Calculated properties

At the r2SCAN with HSE06 band edges level, a Ga-for-Si substitution (Ga_Si) in orthorhombic iron disilicide (at (x, y, z) = (0.13, 0.23, 0.45), Wyckoff 16g) shows a ZPL of the conduction-band-to-defect transition (initial charge state 0) of 1.31 eV, a structural relaxation energy after a defect of charge 0 captures an electron of 0.22 eV, a mean energy of the phonons coupled to electron capture by a center of charge 0 of 47 meV, a lower-bound Huang-Rhys factor for capture of an electron by the defect with charge 0 of 4.6, a classical ΔE_b for nonradiative electron capture at charge 0 of 1.39 eV and an E_em (radiative e⁻ capture, initial charge 0) of 1.10 eV.